Simulation summary

Rb2NaP in P63/mmc was studied in hybrid DFT (HSE06), where its conventional cell volume equals 273.1 Å³ and its number of formula units Z equals 2.
Within r2SCAN+rVV10, triclinic Hf₂ON₂ in P1 is found to have a conventional cell volume of 504.4 Å³, a number of formula units Z of 8 and a volume per atom of 12.61 Å³.